Computed values

| crystal | symmetry | case | method | result | experiment |
|---|---|---|---|---|---|
| B3 aluminium arsenide | - | - | GGA-PBE | mean electron effective mass 0.33 m_e | electron mass = 0.35 m_e (zincblende, 300 K) |
| LiMgAs | F-43m | temperature: 300 | Boltzmann equation in PET-MAD (on a structure that the potential relaxed and DFT didn't) | mean lattice thermal conductivity at 300 K by the Boltzmann equation in a learned potential 12.20 W/(m K); lattice thermal conductivity in its best direction at 300 K by the Boltzmann equation in a learned potential 12.20 W/(m K); lattice thermal conductivity in its worst direction at 300 K by the Boltzmann equation in a learned potential 12.2 W/(m K); ratio of the best direction's lattice thermal conductivity to the worst's at 300 K by the Boltzmann equation in a learned potential 1.00; mean lattice thermal conductivity with one isotope of each element at 300 K by the Boltzmann equation in a learned potential 12.40 W/(m K); mean width of the phonons, as a share of their frequency, at 300 K by the Boltzmann equation in a learned potential 1.3 % | - |
| PbZrO3 (lead zirconium oxide) | Amm2 | - | LDA | hole mass (harmonic mean over directions) 0.543 m_e | - |
| Ba2VSeS4 | P-1 | - | HSE | computed band gap 2.02 eV | - |
| WAs | I41md | - | MS2 | volume 15.9 Å³/atom | - |
| KCl2 | C2/m | - | HSE | computed least direct gap 3.76 eV | - |
| rock-salt titanium(II) oxide | - | - | r2SCAN, from the Fermi surface | mean plasma frequency 5.64 eV | - |
| NaBaVO4 (sodium barium orthovanadate) | P3 | - | r2SCANh | computed least direct gap 5.38 eV; density 4.32 g/cm³ | - |
| Co2Cr2O7 | C2/m | - | r2SCAN+U | density 4.49 g/cm³; energy above competing phases 208 meV/atom | - |
| hexagonal lanthanum(III) bromide | - | - | DD-r2SCANH with spin-orbit coupling | excess of the least direct gap over the band gap by DD-r2SCANH 0.00 eV | - |
| SiC (carborundum) | P-6m2 | freestanding sheet, 1 layer | LDA | cleavage energy 0.29 J/m2 | - |
| CaNi3Ga2 | P6/mmm | - | r²SCAN | phonon-limited resistivity at 300 K 11.0 μΩ cm | - |